First-principles data

When Sc3MoCo4 (space group P4/mmm, No. 123) is calculated with r²SCAN, the cell volume per atom is 15.0 Å3/atom.
When KMnS2 (space group P-1, No. 2) is calculated with r²SCAN, the theoretical min. direct gap is 1.48 eV.